First-principles data

| Compound | Space group | System | Theory | Remark | Result |
|---|---|---|---|---|---|
| Rh$_3$ReW$_2$ | P2$_1$/m | - | r2SCAN meta-GGA | - | bulk modulus K 327 GPa |
| K$_2$Cs$_2$TeO$_5$ | P4$_2$/mnm | - | r2SCAN meta-GGA | - | rms displacement of Cs along c at 298 K 0.134 Å; root-mean-square displacement of cesium perpendicular to the c axis at 298 K 0.146 Å; rms displacement of K along c at 298 K 0.115 Å; root-mean-square displacement of potassium perpendicular to the c axis at 298 K 0.125 Å; rms displacement of Te along c at 298 K 0.078 Å; root-mean-square displacement of tellurium perpendicular to the c axis at 298 K 0.096 Å |
| PtPd$_2$Co | P4mm | - | r2SCAN meta-GGA | - | ρλ product along the least favorable axis 11.5 ×10⁻¹⁶ Ω m²; spin polarization of the current 17 % |
| In$_2$GeTe | I$\bar{4}$2d | electron transport | r²SCAN+SOC | The undoped crystal's own electrons and holes change the coefficient by 10 μV/K or more up to 10¹⁸ per cm³ at 600 K and up to 10¹⁸ at 900 K, and the second set's often at heavier doping and lower temperature too. Those values hang on the gap, and on giving electrons and holes the same relaxation time. r2SCAN usually makes a gap too narrow. HSE06 gives these bands a gap of 0.36 eV | (S²σ/τ)_max at T = 600 K subject to abs(S) ≥ 100 μV/K 1.4 ×10¹⁰ W/(m K² s); (S²σ/τ)_max at T = 900 K subject to abs(S) ≥ 100 μV/K 3.2 ×10¹⁰ W/(m K² s) |
| Ag$_2$La$_2$As$_3$ | C2/m | - | r2SCAN meta-GGA | - | energy separation between the two highest valence bands 0.22 eV |
| Mo$_3$YB$_7$ | Pnma | - | r2SCAN meta-GGA | - | elastic stiffness constant C$_{11}$ 553 GPa; elastic stiffness constant C$_{12}$ 100 GPa; elastic stiffness constant C$_{13}$ 167 GPa; elastic stiffness constant C$_{22}$ 588 GPa; elastic stiffness constant C$_{23}$ 129 GPa; elastic stiffness constant C$_{33}$ 449 GPa |
| SnPb$_4$Se$_2$Te$_3$ | R3m | - | DFT-LDA | - | atomic volume 29.7 Å^3/atom |
| AgAu$_5$ | P2/m | - | r²SCAN+D3(BJ) | - | electronic DOS in a window of about ±0.4 eV centered on the Fermi energy 0.272 states/eV per atom |